According to r²SCAN, SrMgZn (P21/c) has an Im ε_inter at ħω = 0.5 eV of 112, an Im ε_inter at ħω = 0.75 eV of 56, an Im ε_inter at ħω = 1 eV of 36, an Im ε_inter at ħω = 1.25 eV of 27, an Im ε_inter at ħω = 1.5 eV of 19 and an Im ε_inter at ħω = 2 eV of 9.8.